rhombohedral Zn2VMoO6 in R3
functional: DFT (r2SCAN)
mass density: 5.95 g/cm^3
E_hull (compound itself excluded from the hull): 94 meV per atom
cohesion energy: 5.03 eV atom⁻¹
N(E_F): 0.23 per eV per atom

double perovskite Ca2FeWO6 in P2_1/c
functional: DFT-PBE
mass density: 5.82 g/cm^3
E_hull (compound itself excluded from the hull): 50 meV per atom
cohesion energy: 5.96 eV atom⁻¹
N(E_F): 0.29 per eV per atom

triclinic Be4Cl3F5 in P1
functional: DFT (r2SCAN)
mass density: 2.07 g/cm^3
E_hull (compound itself excluded from the hull): 18 meV per atom
cohesion energy: 4.72 eV atom⁻¹

rhombohedral SnS in R3m
functional: r2SCAN+rVV10
mass density: 5.10 g/cm^3
E_hull (compound itself excluded from the hull): 88 meV per atom
cohesion energy: 3.70 eV atom⁻¹
expt.: SnS (Pnma): cohesive energy 682 kJ/mol (heats of formation); SnS (herzenbergite, Pnma): density 5.2 g/cm³ (from X-ray cell)